Computed values

compound & symmetry & theory & result \\
\hline
BaSeO4 (barium selenate) & I4_1/a & DFT (r2SCAN) & elastic tensor component C11 106 GPa; elastic tensor component C12 49.5 GPa; elastic tensor component C13 48.4 GPa; elastic tensor component C33 93.3 GPa; elastic tensor component C44 28.6 GPa; elastic tensor component C66 24.2 GPa \\
ZrCuZn3 & P2_1/m & DFT (r2SCAN) & elastic tensor component C11 134 GPa; elastic tensor component C12 86.8 GPa; elastic tensor component C13 103 GPa; elastic tensor component C22 202 GPa; elastic tensor component C23 78.1 GPa; elastic tensor component C33 187 GPa \\
SrMg4Zn & Pmma & DFT (r2SCAN) & elastic tensor component C11 43.8 GPa; elastic tensor component C12 34.9 GPa; elastic tensor component C13 20.9 GPa; elastic tensor component C22 47.7 GPa; elastic tensor component C23 26.3 GPa; elastic tensor component C33 51.3 GPa \\
C10H8ClMnN3O2 & P-1 & r2SCAN+rVV10 & elastic tensor component C11 22.9 GPa; elastic tensor component C12 8.6 GPa; elastic tensor component C13 5.1 GPa; elastic tensor component C22 17.4 GPa; elastic tensor component C23 4.9 GPa; elastic tensor component C33 30.4 GPa \\